First-principles data

At the r2SCAN+SOC level, Rh5Zn in Cmmm shows a conventional cell volume of 164.5 Å³, a number of formula units Z of 2 and a volume per atom of 13.71 Å³. At the r2SCAN level, Mg5Bi in P-62m, #189 shows a conventional cell volume of 142.9 Å³ and a number of formula units Z of 1. At the HSE06 level, NbP in Cmcm, #63 shows a conventional cell volume of 120.4 Å³ and a number of formula units Z of 4. According to PET-OMat-S+D3(BJ) (machine-learned potential), Hf4Se5S3 in Pm, #6 has a conventional cell volume of 283.5 Å³ and a number of formula units Z of 1. At the vdW-DF level, CaPbSn2O6 in Amm2, #38 shows a conventional cell volume (20 atoms) of 298.4 Å³ and a volume per atom of 14.92 Å³. At the PBEsol level, CsTlTaSI5 in Imm2, #44 shows a conventional cell volume of 690.1 Å³ and a number of formula units Z of 2. At the PBE level, Ni3Ga in Pm-3m shows a conventional cell volume (Z = 1) of 46.12 Å³. At the r2SCAN level, Cu2AlBS4 in I-4, #82 shows a conventional cell volume of 258.4 Å³ and a number of atoms in the cell of 16. At the LDA level, GeSiC in P3m1, #156 shows a conventional cell volume (Z = 2) of 80.60 Å³. At the PBE+D3(BJ) level, As2S3 in P21/c shows a conventional cell volume (Z = 4) of 436.0 Å³ and a volume per atom of 21.80 Å³. According to LDA, InAl3N3As in P3m1, #156 has a conventional cell volume of 111.3 Å³, a number of atoms in the cell of 8 and a volume per atom of 13.92 Å³. At the r2SCAN level, DyCu(TeO3)2Cl in P2_1/c, #14 shows a conventional cell volume of 725.1 Å³, a number of formula units Z of 4 and a volume per atom of 16.48 Å³.